DFT results

CsSCN [Pnma] by HSE06 -> electronic permittivity 2.75, refractive index 1.66, birefringence 0.152, reflectance below the gap 0.061, electronic polarisability 8.94 Å³ per formula unit